Compound & Symmetry & expt. & Functional & Remark & Result \\
\hline
Co6Al5Ge & Cmmm & - & r2SCAN & - & C11 364 GPa; C12 75.7 GPa; C13 127 GPa; C22 362 GPa; C23 128 GPa; C33 291 GPa \\
O2 Sn1 & No. 82 & O2 Sn1 (rutile, P42/mnm): formation enthalpy = -138.8 kcal/mol, or -2.006 eV/atom & LDA & doubtful: it includes the strain energy of another functional's geometry & ΔE_f -1.5 eV/atom \\
B2 Dy3 Ni13 & No. 191 & - & r2SCAN & - & C11 280 GPa; C12 112 GPa; C13 112 GPa; C33 326 GPa; C44 77.2 GPa \\
Hf3CBi & Cmcm & - & r2SCAN & - & average interband ε₂ between 800 and 2500 nm 34 \\